CuAgMgSiSe<sub>2</sub>Te<sub>2</sub> (No. 5) by DFT (PBEsol) → volume of the unit cell 411.7 Å³, number of atoms in the cell 16, volume per atom 25.73 Å³
InB3N4 (P3m1) by DFT (r2SCAN) → volume of the unit cell (Z = 1) 63.64 Å³
wurtzite MgTe (P63mc) by r2SCAN+rVV10 → volume of the unit cell 133.7 Å³, number of atoms in the cell 4
LaSc<sub>2</sub>SbO<sub>6</sub> (No. 155) by DFT (PBE) → volume of the unit cell (hexagonal axes) 400.9 Å³, number of atoms in the cell 30
NbMoRuCo (No. 47) by MACE-MPA-0 (machine-learned potential) → volume of the unit cell 58.26 Å³, number of atoms in the cell 4
Pd2Sn3 (P63/mmc) by DFT (r2SCAN) → volume of the unit cell 215.0 Å³, number of formula units Z 2
Sc<sub>2</sub>HfZrN<sub>2</sub>O<sub>4</sub> (No. 5) by MACE-MPA-0+D3(BJ) (machine-learned potential) → volume of the unit cell 248.2 Å³, number of formula units Z 2
CaLaAuCu (F-43m) by PET-OMAD-S (machine-learned potential) → volume of the unit cell (16 atoms) 376.7 Å³
ThIrSn<sub>3</sub> (No. 107) by r2SCAN+rVV10 → volume of the unit cell (10 atoms) 245.0 Å³
SnGeO<sub>4</sub> (No. 65) by DFT (PBEsol) → volume of the unit cell 129.5 Å³, number of formula units Z 2
NbTi3Si4 (Pmmm) by PET-OMAD-S (machine-learned potential) → volume of the unit cell 116.4 Å³, number of atoms in the cell 8
Pb<sub>2</sub>Zn<sub>3</sub>S<sub>2</sub>Te<sub>3</sub> (No. 160) by hybrid DFT (HSE06) → volume of the unit cell (hexagonal axes) 935.1 Å³, number of atoms in the cell 30
Co<sub>5</sub>Ni<sub>3</sub>Pt<sub>2</sub> (No. 38) by SevenNet-l3i5 (machine-learned potential) → volume of the unit cell (Z = 2) 240.5 Å³
Cd<sub>6</sub>ZnSe<sub>7</sub> (No. 160) by DFT (r2SCAN) → volume of the unit cell (hexagonal axes, Z = 3) 1174 Å³
TiZrO<sub>4</sub> (No. 115) by SevenNet-0 (machine-learned potential) → volume of the unit cell 65.32 Å³, number of formula units Z 1
LuLaCrGa6 (F-43m) by PET-OMat-S (machine-learned potential) → volume of the unit cell 694.1 Å³, number of atoms in the cell 36, volume per atom 19.28 Å³